Computed values

r2SCAN+rVV10 run on VTc(100) [Pm-3m] on a Bi2Se3O10(11-1) [C2/c] substrate finished: minimum atom–atom distance between film and substrate = 1.81 Å, interfacial dipole = -1.25 eV
r2SCAN+rVV10 run on In(101) [I4/mmm] on an YScO3(001) [Pnma] substrate finished: minimum atom–atom distance between film and substrate = 2.24 Å, interfacial dipole = 0.608 eV
r2SCAN+rVV10 run on P63/mmc AuSn(10-11) on F-43m InSb(100) finished: minimum atom–atom distance between film and substrate = 2.69 Å
r2SCAN+rVV10 run on I4mm Pb2ZrTiO6(100) [perovskite (110)] on F-43m InP(110), fit 2 finished: minimum atom–atom distance between film and substrate = 2.13 Å
r2SCAN+rVV10 run on I4/mcm Mo2B(101) on C2/c Nb2O5(100) finished: minimum atom–atom distance between film and substrate = 1.97 Å, interfacial dipole = -1.18 eV
r2SCAN+rVV10 run on Ti8C5(0001) [R-3m] on a MgMoN2(0001) [P6_3/mmc] substrate finished: minimum atom–atom distance between film and substrate = 2.23 Å, interfacial dipole = 1.91 eV
r2SCAN+rVV10 run on Fm-3m Al(111) on F-43m CdSe(110) finished: minimum atom–atom distance between film and substrate = 2.55 Å, interfacial dipole = -0.475 eV
r2SCAN+rVV10 run on Pt(111) [Fm-3m] on an YPO4(110) [I4_1/amd] substrate finished: minimum atom–atom distance between film and substrate = 2.18 Å, interfacial dipole = 0.815 eV
r2SCAN+rVV10 run on MgGeAs2(001) [I-42d] on a CdSnAs2(100) [I-42d] substrate finished: d_min across the interface = 2.39 Å
r2SCAN+rVV10 run on I-42d MgGeP2(001) on Fd-3m Ge(100) finished: minimum atom–atom distance between film and substrate = 2.37 Å
r2SCAN+rVV10 run on Pm-3m NiAl(110) on Cmcm Ta3N5(001) finished: minimum atom–atom distance between film and substrate = 1.94 Å, interfacial dipole = 1.29 eV
r2SCAN+rVV10 run on TiRe(110) [Pm-3m] on a SrO(100) [Fm-3m] substrate finished: minimum atom–atom distance between film and substrate = 1.98 Å, interfacial dipole = 3.59 eV
r2SCAN+rVV10 run on P63/mmc Zr(10-11) on F-43m AlSb(110) finished: minimum atom–atom distance between film and substrate = 2.82 Å, interfacial dipole = -0.586 eV
r2SCAN+rVV10 run on Tl(10-10) [P6_3/mmc] on an InN(10-10) [P6_3mc] substrate finished: minimum atom–atom distance between film and substrate = 2.34 Å, interfacial dipole = -1.08 eV
r2SCAN+rVV10 run on Ca(100) [Fm-3m] on an Y2SiO5(11-1) [C2/c] substrate finished: minimum atom–atom distance between film and substrate = 2.16 Å, interfacial dipole = 1.32 eV
r2SCAN+rVV10 run on MoC(10-10) [P-6m2] on a ZnSe(100) [F-43m] substrate finished: minimum atom–atom distance between film and substrate = 2.02 Å, interfacial dipole = -0.21 eV
r2SCAN+rVV10 run on Sb2Te(0001) [P-3m1] on a Bi2O2Se(103) [I4/mmm] substrate finished: minimum atom–atom distance between film and substrate = 3.15 Å
r2SCAN+rVV10 run on P63/mmc AuSn(10-11) on R-3m KPrTe2(10-14) finished: minimum atom–atom distance between film and substrate = 2.73 Å, interfacial dipole = 0.911 eV
r2SCAN+rVV10 run on AlP(100) [F-43m] on a CuCl(100) [F-43m] substrate, coincidence cell 2 finished: d_min across the interface = 2.17 Å
r2SCAN+rVV10 run on InAs(100) [F-43m] on a ZnTe(100) [F-43m] substrate, coincidence cell 2 finished: d_min across the interface = 2.42 Å
r2SCAN+rVV10 run on PrAlO3(01-12) [R-3c] on a Th2N2Te(101) [I4/mmm] substrate finished: minimum atom–atom distance between film and substrate = 2.17 Å
r2SCAN+rVV10 run on TaAs(101) [I4_1md] on an AlN(10-10) [P6_3mc] substrate finished: minimum atom–atom distance between film and substrate = 1.96 Å, interfacial dipole = 0.985 eV
r2SCAN+rVV10 run on Cs(110) [Im-3m] on a TlBiS2(10-14) [R-3m] substrate finished: minimum atom–atom distance between film and substrate = 3.26 Å, interfacial dipole = -1.41 eV
r2SCAN+rVV10 run on Pt2Si(100) [I4/mmm] on a Ba2ZnO3(001) [C2/c] substrate finished: minimum atom–atom distance between film and substrate = 1.65 Å, interfacial dipole = 2.59 eV
r2SCAN+rVV10 run on Cu6Sn5(001) [C2/c] on a HgCdTe2(100) [P-4m2] [zincblende (110)] substrate finished: minimum atom–atom distance between film and substrate = 2.51 Å, interfacial dipole = -0.16 eV
r2SCAN+rVV10 run on P63/mmc Mg(10-10) on I41/amd GdVO4(110) finished: minimum atom–atom distance between film and substrate = 2.02 Å, interfacial dipole = -0.988 eV
r2SCAN+rVV10 run on PtGe(001) [Pnma] on a Mg2Sn(110) [Fm-3m] substrate finished: minimum atom–atom distance between film and substrate = 2.63 Å, interfacial dipole = 0.95 eV
r2SCAN+rVV10 run on Pm-3m ThTe(100) on F-43m LiAlSi(110) finished: minimum atom–atom distance between film and substrate = 2.91 Å, interfacial dipole = 0.40 eV
r2SCAN+rVV10 run on Ag(111) [Fm-3m] on a Ca2Ta2O7(110) [Fd-3m] substrate finished: minimum atom–atom distance between film and substrate = 2.34 Å, interfacial dipole = 0.50 eV
r2SCAN+rVV10 run on In(101) [I4/mmm] on a CaS(100) [Fm-3m] substrate finished: minimum atom–atom distance between film and substrate = 2.94 Å, interfacial dipole = 1.01 eV
r2SCAN+rVV10 run on Fd-3m Si(111) on P-3m1 CaMg2N2(0001) finished: minimum atom–atom distance between film and substrate = 1.75 Å
r2SCAN+rVV10 run on PtCoO2(11-20) [R-3m] on a MgSb2O6(100) [P4_2/mnm] substrate finished: minimum atom–atom distance between film and substrate = 1.78 Å, interfacial dipole = -2.30 eV